orthorhombic SiC (space group No. 44), external pressure of 5 GPa; MEAM (force field); lowest zone-centre optic mode frequency (negative when imaginary): 346.1 cm^-1
cubic Hf$_{2}$CoMg (space group No. 216); BEEF-vdW; V/N: 18.3 Å³/atom
triclinic C$_{18}$H$_{12}$CuKN$_{2}$O$_{2}$ (space group No. 2); r2SCAN+rVV10; average Bader volume of K: 19.9 Å3; average Bader volume of Cu: 16.2 Å3; average Bader volume of C: 10.3 Å3; average Bader volume of O: 15.7 Å3; average Bader volume of N: 12.8 Å3; average Bader volume of H: 6.8 Å3
Cs3PaNp2Se6 (space group C2/m); r2SCAN+rVV10; mean atoms-in-molecules (AIM) charge on Cs: 0.75 e; mean atoms-in-molecules (AIM) charge on Pa: 2.01 e; mean atoms-in-molecules (AIM) charge on Np: 1.74 e; mean atoms-in-molecules (AIM) charge on Se: -1.29 e
triclinic Cs$_{31}$Ti$_{8}$O$_{31}$ (space group No. 1); r2SCAN+U; theoretical E$_{gap}$: 1.67 eV
orthorhombic Mg$_{3}$WN$_{3}$ (space group No. 63), temperature: 600 K; DFT-r2SCAN; frequency below which phonons contribute 50% of κ$_{L}$ in 100 nm grains: 88 cm^-1; frequency below which phonons contribute 90% of κ$_{L}$ in 100 nm grains: 342 cm^-1
tetragonal BaAu$_{2}$GaAl (space group No. 129); DFT-r2SCAN; shortest Au–Al distance: 2.63 Å; shortest Au–Ga distance: 2.71 Å; shortest Ba–Ga distance: 3.45 Å
rhombohedral Sc$_{3}$Ni$_{8}$Cu (space group No. 160); DFT-r2SCAN; Drude plasma energy ħΩ_p: 3.35 eV; rms Fermi velocity ⟨v_F²⟩^(1/2): 2.76 ×10⁵ m/s; ρ·λ: 12.6 ×10⁻¹⁶ Ω m²; ω$_{p}$,min: 3.27 eV; ħω_p (max): 3.38 eV; electrical resistivity times electron mean free path (ρ·λ) for transport along the best axis: 12.4 ×10⁻¹⁶ Ω m²